Calculated properties

Within r2SCAN+U+rVV10, Ag2 Fe1 I4 (I4̄2m, no. 121) is found to have a magnetic moment per formula unit of 0.00 μB.

Within DFT (r2SCAN), Bi4 Ca1 O9 (P2/c, no. 13) is found to have a net magnetic moment of 0.00 μB/formula unit.

Within r2SCAN+U, cerium oxide fluoride (P4/nmm, no. 129) is found to have a net magnetic moment per formula unit of 1.00 μB.

Within DFT (r2SCAN), Gd2 Zn17 (R3̄m, no. 166) is found to have a net magnetic moment per formula unit of 0.00 μB.

Within DFT (PBE), Cs2LiLuF6 (Fm-3m) is found to have a magnetic moment per formula unit of 0.00 μB.

Cr1 Mo2 V1 (Fm3̄m, no. 225) was studied in DFT (r2SCAN), where its total magnetic moment equals 0.00 μB/formula unit.

Tl2SrTa2O7 (I4/mmm) was studied in DFT (r2SCAN), where its net moment equals 0.00 μB/formula unit.

Within DFT (r2SCAN), Na1 Np2 Pd1 S4 (Cmcm, no. 63) is found to have a magnetic moment of 7.01 μB per formula unit.

Within DFT-LDA, C2 Cr1 Mo1 (R3̄m, no. 166) (remark: another spin order may be lower) is found to have a total magnetic moment per formula unit of 1.47 μB.

Within DFT (r2SCAN), Ba3 Ir1 Mn2 O9 (R3̄m, no. 166) is found to have a magnetic moment per formula unit of 0.00 μB.

La4 Pb1 Sb2 (I4̄2d, no. 122) was studied in r2SCAN+rVV10 (remark: the magnetic order is undecided), where its total spin moment equals 1.31 μB/formula unit.

Within DFT (r2SCAN), Zr3TaN4 (Cmmm) is found to have a net moment per formula unit of 0.00 μB.